CaPtIn4 (Cmcm)
functional: r2SCAN
Pt 5d orbital occupancy per atom: 9.1
occupied Pt 5d band centre relative to E_F: -3.51 eV
In 5s orbital occupancy per atom: 1.2
occupied In 5s band centre relative to E_F: -5.56 eV
In 5p orbital occupancy per atom: 2.2
occupied In 5p band centre relative to E_F: -3.15 eV

Rb2IrBr2F4 (I4/mmm)
functional: r2SCAN
F 2p orbital occupancy per atom: 5.6
centroid of the occupied F 2p PDOS (E_VBM = 0): -4.62 eV

Sb(CH3)(N3)2 (P-1)
functional: r2SCAN+rVV10
N 2p orbital occupancy per atom: 3.2
centroid of the occupied N 2p PDOS (E_VBM = 0): -5.17 eV
H 1s orbital occupancy per atom: 0.6
centroid of the occupied H 1s PDOS (E_VBM = 0): -4.76 eV

Ru (Fm-3m)
functional: r2SCAN
Ru 4d orbital occupancy per atom: 7.1
occupied Ru 4d band centre relative to E_F: -3.12 eV